Calculated properties

rhombohedral lithium hexafluorophosphate [R-3]; DFT-PBE; ρ: 2.62 g/cc; decomposition energy ΔEd (compound minus competing phases): -44 meV atom⁻¹; cohesive energy: 4.23 eV atom⁻¹; vs experiment: density 2.84 g/cm³
monoclinic Li2ZrV2O5 [C2/c]; DFT-r2SCAN; decomposition energy ΔEd (compound minus competing phases): 31 meV atom⁻¹
orthorhombic Al2Ti [Immm], using the Al2Cu cell parameters; DFT-r2SCAN; average nearest-neighbour interatomic distance: 2.681 Å; average distance from the Ti site to its 12 nearest neighbors: 2.727 Å
650 °C-grown SnS + 50% SnSe alloy (anion share 0.9, Na dopant at 10^19.6 atoms/cm³); VASP (PBEsol with hybrid band edges); decimal logarithm of the hole number density per cubic centimetre: 19.74; log10(compensating charge concentration [cm^-3]): 15.15; log₁₀ of the solubility C_sol in cm⁻³: 20.39; thermodynamic supersaturation: -0.315 eV
tetragonal Li2HgO2 [I4/mmm]; DFT-r2SCAN (remark: without LO-TO splitting); maximum zone-center phonon frequency (no LO-TO splitting): 652 1/cm
NaAgMgTe2 [P3m1]; r²SCAN+rVV10; magnetic moment per atom: 0.0 μB per atom
zinc-blende indium(III) phosphide, (110) face, slab thickness = 16.7 Å; PET-OMAD-S (machine-learned potential); surface energy σ: 0.7 J/m^2; vs experiment: surface energy 0.86 J/m² ((110) face, fracture surface energy)
SnGePAs [Cm]; DFT-PBEsol; mean atomic volume: 21 Å^3/atom
monoclinic lithium iron orthosilicate [Pc]; r²SCAN+U; ρ: 3.22 g/cc; decomposition energy ΔEd (compound minus competing phases): 8 meV atom⁻¹
orthorhombic In(SH)S [Pmn21]; DFT-r2SCAN; static dielectric constant: 10
orthorhombic KLiSe3 [Cmc21]; r²SCAN+rVV10; mean atomic volume: 25 Å^3/atom
rhombohedral LiNbN2 [R-3m]; DFT-r2SCAN; magnetic moment per atom: 0.0 μB per atom